DFT results

Fd-3m zinc gallate (100)/Fm-3m rhodium (100) was studied in r2SCAN+rVV10 (remark: carriers leaked into the film; an idealized interface; this method failed its lab check), where its inverse interface capacitance (electronic response only) equals -0.9 m²/F and its clamped-ion EOT penalty equals -0.3 Å.
Within HSE06, O vacancy in orthorhombic Y2TiO5 in Pnma (site 4c at 0.27 0.25 0.38) (remark: further charges may be stable) is found to have an ε(1+/2+) − Ev of 3.71 eV, an Ec − ε(1+/2+) of 1.48 eV, an ε(0/1+) − Ev of 3.90 eV and an Ec − ε(0/1+) of 1.29 eV.
Within r2SCAN, SrCaPd₂Ga₂ in P-3m1, #164 is found to have a Vzz at the Ga nucleus of 12.1 ×10²¹ V/m², an EFG asymmetry parameter η at the Ga site of 0.00, an abs(CQ) for Ga of 49.9 MHz and a highest-frequency Ga NQR line of 25.0 MHz.
R-3c GaBO3(10-14) on I4/mmm Sr4P2O(001) was studied in r2SCAN+rVV10, where its work per unit area to separate the interface into two free surfaces equals 1.02 J/m^2, its shortest interatomic distance across the interface equals 2.28 Å and its interface dipole equals 0.42 eV.
CrSiO₃ in Pmma, #51 was studied in DD-r2SCANH (remark: not the ground state), where its theoretical band gap equals 4.45 eV.
Within PBEsol, RuN3O3Br in P63mc (on the lattice of FeN3O3Br) (remark: doubtful) is found to have an effective mass of electrons of 9.14 m_0.
Within r2SCAN, Sc₂Hf₃NbN₆ in C2/m, #12 is found to have a resistivity–mean free path product along the worst axis of 26.7 ×10⁻¹⁶ Ω m².
Within vdW-DF2, the (010) surface of Na3Sr2CaSb2Bi in Amm2 (7.0 Å film) is found to have a CBM depth below vacuum of 3.22 eV.
La₃Zn₄Al₄ in Immm, #71 was studied in r2SCAN, where its elastic stiffness constant C44 equals 53.9 GPa, its elastic stiffness constant C55 equals 55.6 GPa and its elastic stiffness constant C66 equals 43.5 GPa.
Within r2SCAN, AgZn₂F₆ in P4₂/mnm, #136 is found to have a largest local spin moment inside an integration sphere of 0.57 μ_B and an energy of the most stable non-altermagnetic spin configuration with respect to the most stable altermagnetic one of -12 meV per magnetic atom.
Within r2SCAN+rVV10, TlOsHCl₆ in Cm, #8 is found to have an effective mass of holes in a direction inclined at 6° to [101] of 3.3 m_0, a hole eff. mass (27° from c) of 3.5 m_0 and a mh* along b of 11 m_0.
WMo₂Te₂Se₂S₂ in P3m1, #156 was studied in r2SCAN+rVV10, where its DOS at the Fermi level (SOC included) equals 0.04 per eV per atom.
Within r2SCAN, Ge incorporated on the Si sublattice in Ti₃SiN₂ in P6₃/mmc, #194 (1 out of 8) is found to have a D(E) averaged from about 0.4 eV below to about 0.4 eV above EF of 0.383 states/eV per atom.
Within r2SCAN+rVV10 shifted to the HSE06 gap, NaHg₂Cl₅ in P1, #1 is found to have an optical absorption edge at 1 μm⁻¹ (direct transitions only) of 4.24 eV, a theoretical energy difference ΔE (absorption onset minus band gap) of 0.80 eV, an optical absorption edge at 10 μm⁻¹ (direct transitions only) of 4.78 eV, a coefficient of direct absorption for 589 nm light of 0.00 per μm and a theoretical maximum power conversion efficiency of a 0.5 μm thick solar cell from direct absorption of 0.0 %.
Gd₂SnI₂ in R-3m, #166 was studied in r2SCAN+rVV10, where its shear modulus μ equals 14 GPa and its Young's modulus equals 35 GPa.
Within r2SCAN, BaSc2Zr2C3 in P21/m is found to have an E_surf for the lowest-energy termination of the most easily formed face of 0.34 J/m^2 and a Φ (lowest-energy face, lowest-energy termination) of 2.75 eV.